Calculated properties

When Ti4Ta2C5 (space group C2/m, #12) is calculated with PBEsol, the conventional cell volume is 247.2 Å³ and the number of atoms in the cell is 22. We ran PBEsol on chalcopyrite MgSiP2 (space group I-42d) and found that its conventional cell volume is 331.3 Å³ and its number of atoms in the cell is 16. When Ag2ZnSnTe4 (space group I-4) is calculated with LDA, the conventional cell volume (16 atoms) is 489.6 Å³ and the volume per atom is 30.60 Å³. When perovskite CaPdH3 is calculated with r2SCAN, the conventional cell volume (Z = 1) is 50.65 Å³.